Calculated properties

Compound  Space group  System  Method  Remark  Strain averaged over the two transverse directions [%]
V$_{2}$Pd$_{3}$  No. 139  +3% uniaxial strain along [110]  r2SCAN  -  -1.136
RuPd$_{5}$  No. 189  +1.5% uniaxial strain along [11-20]  r2SCAN  -  -0.518
PuGe$_{2}$  No. 15  +2.25% uniaxial strain along [001]  PBEsol  doubtful: the cells may differ in a second way, such as a distortion that only some of them made, so their differences needn't come from the stated change  -0.825